First-principles data

We ran optB88-vdW on LaAgCdSb2 (lanthanum silver cadmium antimonide) [#156] and found that its unit cell volume (Z = 1) is 148.8 Å³ and its volume per atom is 29.77 Å³. When GaNb4Se8 (gallium niobium selenide) [#216] is calculated with r²SCAN, the unit cell volume (Z = 4) is 1155 Å³. We ran r²SCAN on Bi2CmO4I [P4/mmm] and found that its cell volume is 153.2 Å³ and its number of atoms in the cell is 8. When Rb2TiO3 [C2/m] is calculated with r²SCAN, the volume of the unit cell (24 atoms) is 486.2 Å³ and the volume per atom is 20.26 Å³. We ran GGA-PBE on strontium hafnate [#74] and found that its unit cell volume (Z = 4) is 278.0 Å³. We ran AM05 on MgHgZn2Te4 [P3m1] and found that its cell volume is 249.9 Å³ and its number of formula units Z is 1. We ran r2SCAN+U on VW2O6 [P42/mnm] and found that its conventional cell volume (Z = 2) is 201.1 Å³ and its volume per atom is 11.17 Å³. We ran PET-OMat-S (machine-learned potential) on Nb3Co2NiSi3 [P3m1] and found that its unit cell volume is 137.6 Å³ and its number of atoms in the cell is 9. We ran LDA on tungsten tetrachloride [#12] and found that its cell volume V is 401.5 Å³, its number of atoms in the cell is 20 and its volume per atom is 20.07 Å³. When ordered InP0.4Sb0.6 [#119] is calculated with r²SCAN, the volume of the unit cell is 623.8 Å³ and the number of atoms in the cell is 20. We ran GGA-PBEsol on ErPt2Si2 (erbium platinum silicide) [#139] and found that its conventional cell volume (10 atoms) is 167.5 Å³ and its volume per atom is 16.75 Å³. We ran PET-MAD-S 1.6 (machine-learned potential) on NbTiGeSi3 [#21] and found that its volume of the unit cell (Z = 4) is 351.0 Å³. We ran LDA on rubidium tungstate [#12] and found that its unit cell volume (Z = 4) is 525.3 Å³. We ran HSE06 on KCsSiF2Br2Cl2 [#22] and found that its unit-cell volume (36 atoms) is 1048 Å³. We ran PET-OMat-S (machine-learned potential) on TiMo2NiGe8 (titanium molybdenum nickel germanide) [#6] and found that its volume of the unit cell (12 atoms) is 194.8 Å³ and its volume per atom is 16.23 Å³. We ran r²SCAN on MnScO3 [Cm] and found that its cell volume (Z = 6) is 333.0 Å³ and its volume per atom is 11.10 Å³. We ran PBE+D3(BJ) on VS2 [P-3m1] and found that its volume of the unit cell (3 atoms) is 47.85 Å³. When Al3W3NbTa2Ti3 [#35] is calculated with GGA-PBEsol, the unit cell volume (Z = 2) is 387.3 Å³ and the volume per atom is 16.14 Å³. When Nb2Ga2Cu3CaO12 [#201] is calculated with r²SCAN, the unit cell volume is 414.8 Å³ and the number of atoms in the cell is 40. We ran r²SCAN on the Sr-Pd-Cu compound SrPd8Cu4 [#139] and found that its conventional cell volume is 396.5 Å³ and its number of formula units Z is 2. When Sr2HgGe (strontium mercury germanide) [#139] is calculated with HSE06, the unit-cell volume (8 atoms) is 241.1 Å³. When W5Ag3 [Immm] is calculated with EAM (force field) (remark: doubtful: it relaxed to a cell whose proportions differ from the given one's by over 8%), the unit cell volume is 269.3 Å³ and the number of atoms in the cell is 16. We ran r²SCAN on HfPtSi [F-43m] and found that its cell volume V is 223.8 Å³ and its number of formula units Z is 4. When Cs4Na2BiAs [P-6m2] is calculated with r2SCAN+rVV10, the conventional cell volume is 340.9 Å³, the number of atoms in the cell is 8 and the volume per atom is 42.61 Å³.